Simulation summary

PdHf4C3 (P63/mmc, no. 194) by r²SCAN -> mass per unit volume 12.62 g/cm³, energy above the convex hull of competing phases 51 meV atom⁻¹, E_coh per atom 7.51 eV per atom, density of states at the Fermi energy 0.37 per eV per atom
Na3LiN12 (P422, no. 89) by r²SCAN -> mass per unit volume 2.11 g/cm³, energy above the convex hull of competing phases 60 meV atom⁻¹, E_coh per atom 3.98 eV per atom
ZrTa2O7 (P21/c) by r²SCAN -> mass per unit volume 7.84 g/cm³, energy above the convex hull of competing phases 15 meV atom⁻¹, E_coh per atom 7.42 eV per atom
CuP2TeO8 (P21/m) by r²SCAN -> mass per unit volume 4.17 g/cm³
Ag8TaSc (P4/m, no. 83) by r²SCAN -> mass per unit volume 10.41 g/cm³, mean distance to the closest neighbouring atom 2.866 angstrom, lattice parameter a 6.566 angstrom, c-axis lattice parameter 4.030 angstrom, average distance from the Ta site to its 12 nearest neighbors 2.882 angstrom
Pd9Zn10 (Immm) by r²SCAN -> mass per unit volume 10.12 g/cm³, energy above the convex hull of competing phases 7 meV atom⁻¹, E_coh per atom 3.28 eV per atom, density of states at the Fermi energy 0.22 per eV per atom
Bi20Ag9CrNa10Cs40 (P-1, no. 2) by r²SCAN -> mass per unit volume 4.74 g/cm³, energy above the convex hull of competing phases 11 meV atom⁻¹, E_coh per atom 1.87 eV per atom
CuGaSi2N4 (Pc) by r²SCAN -> mass per unit volume 5.04 g/cm³, E_coh per atom 5.23 eV per atom
AlMgH5 (P21/c, no. 14) by r²SCAN -> mass per unit volume 1.45 g/cm³, energy above the convex hull of competing phases 18 meV atom⁻¹, E_coh per atom 2.56 eV per atom
Sn5AuGe (P3m1, no. 156) by r²SCAN -> mass per unit volume 6.88 g/cm³, energy above the convex hull of competing phases 38 meV atom⁻¹, E_coh per atom 3.38 eV per atom, density of states at the Fermi energy 0.19 per eV per atom
Rh5WMg2B2 (P4/mbm, no. 127) by r²SCAN -> mass per unit volume 9.71 g/cm³
a-Si–Al–Ge–Y–O (20.3 at.% Si, 6 at.% Al, 4.6 at.% Ge, 4.2 at.% Y and 65 at.% O) by r²SCAN+rVV10 (remark: a learned potential made the glass) -> mass density ρ_m 2.945 g/cm³, modulus of elasticity 71.035 GPa, average cation CN 4.327, mean bond length ⟨d⟩ 1.796 angstrom, energy of formation -2.919 eV per atom
Ru6Si (Amm2, no. 38) by r²SCAN -> mass per unit volume 11.30 g/cm³, energy above the convex hull of competing phases 66 meV atom⁻¹, E_coh per atom 6.19 eV per atom, density of states at the Fermi energy 0.73 per eV per atom
Tc3P (I-42m, no. 121) by r²SCAN -> mass per unit volume 9.95 g/cm³, energy above the convex hull of competing phases -25 meV atom⁻¹, E_coh per atom 5.92 eV per atom, density of states at the Fermi energy 0.64 per eV per atom
ScNaS2 (P63/mmc, no. 194) by r²SCAN -> mass per unit volume 2.701 g/cm³, mean distance to the closest neighbouring atom 2.668 angstrom, lattice parameter a 3.749 angstrom, c-axis lattice parameter 13.34 angstrom, average distance from the Na site to its 6 nearest neighbors 2.880 angstrom
Mo2Ta2O11 (R-3m, no. 166) by r²SCAN+rVV10 -> mass per unit volume 5.30 g/cm³, energy above the convex hull of competing phases 16 meV atom⁻¹, E_coh per atom 6.56 eV per atom
Cu0.875Zn0.125WO4 (P2/c, no. 13), random-alloy phase by r²SCAN (remark: The cell didn't keep the structure that is given, since it was strained by 7%, so its values are those of a distorted form) -> mass per unit volume 7.77 g/cm³
AlFeO3 (R-3, no. 148) by r²SCAN+U -> mass per unit volume 4.63 g/cm³, energy above the convex hull of competing phases 38 meV atom⁻¹
Cu3RuSi3 (P21/m, no. 11) by r²SCAN -> mass per unit volume 7.28 g/cm³, energy above the convex hull of competing phases 226 meV atom⁻¹, E_coh per atom 4.63 eV per atom, density of states at the Fermi energy 0.23 per eV per atom
a-GeTe (atomic ratio Ge:Te = 37:63) by r²SCAN+rVV10 (remark: a learned potential made the glass) -> mass density ρ_m 5.430 g/cm³, modulus of elasticity 23.364 GPa, average coordination number 2.810, mean bond length ⟨d⟩ 2.702 angstrom, energy of formation 0.059 eV per atom
amorphous Ge48In11S25Se16 by r²SCAN+rVV10 (remark: a learned potential made the glass) -> mass density ρ_m 4.666 g/cm³, modulus of elasticity 44.808 GPa, average coordination number 3.297, mean bond length ⟨d⟩ 2.500 angstrom, energy of formation -0.166 eV per atom
Y2B4C (Pbam, no. 55) by r²SCAN -> mass per unit volume 4.80 g/cm³, energy above the convex hull of competing phases 100 meV atom⁻¹, E_coh per atom 6.35 eV per atom, density of states at the Fermi energy 0.22 per eV per atom
TcSrO3 (Pnma, no. 62) by r²SCAN -> mass per unit volume 6.27 g/cm³, energy above the convex hull of competing phases -61 meV atom⁻¹, E_coh per atom 5.73 eV per atom
Rb2TiO3 (rubidium metatitanate) (C2/m, no. 12) by r²SCAN -> mass per unit volume 3.64 g/cm³, energy above the convex hull of competing phases 67 meV atom⁻¹, E_coh per atom 5.01 eV per atom
melt-quenched amorphous Si₃₂Sb₃₃Te₃₅ (at.%) by r²SCAN+rVV10 (remark: a learned potential made the glass) -> mass density ρ_m 4.975 g/cm³, modulus of elasticity 31.703 GPa, average coordination number 3.033, mean bond length ⟨d⟩ 2.649 angstrom, energy of formation 0.090 eV per atom
Sr16Ge3As2Te7 (P1, no. 1) by r²SCAN+rVV10 -> mass per unit volume 4.74 g/cm³, energy above the convex hull of competing phases 26 meV atom⁻¹
Ti3WN6 (Fdd2) by r²SCAN -> mass per unit volume 6.20 g/cm³, E_coh per atom 6.22 eV per atom, density of states at the Fermi energy 0.05 per eV per atom
rock-salt PbSe (Fm-3m), no spin by rev-vdW-DF2 -> mass per unit volume 8.08 g/cm³ [measured: PbSe (rock-salt, Fm-3m): density = 8.27 g/cm³]
Mn3W2Ge (P63/mmc, no. 194) by r²SCAN -> mass per unit volume 12.60 g/cm³, E_coh per atom 4.89 eV per atom, density of states at the Fermi energy 0.744 per eV per atom
VBr3 (vanadium(III) bromide) (P-1, no. 2) by r²SCAN+U+rVV10 -> mass per unit volume 4.39 g/cm³, energy above the convex hull of competing phases -59 meV atom⁻¹ [measured: VBr3 (R-3): density = 4.41 g/cm³ (X-ray density)]
WY metallic glass (atomic ratio W:Y = 64:36) by r²SCAN (remark: a learned potential made the glass) -> mass density ρ_m 11.426 g/cm³, average coordination number 12.44, mean bond length ⟨d⟩ 3.123 angstrom, energy of formation 0.421 eV per atom
TaTiO4 (P-421m, no. 113) by r²SCAN+U -> mass per unit volume 7.10 g/cm³, energy above the convex hull of competing phases -46 meV atom⁻¹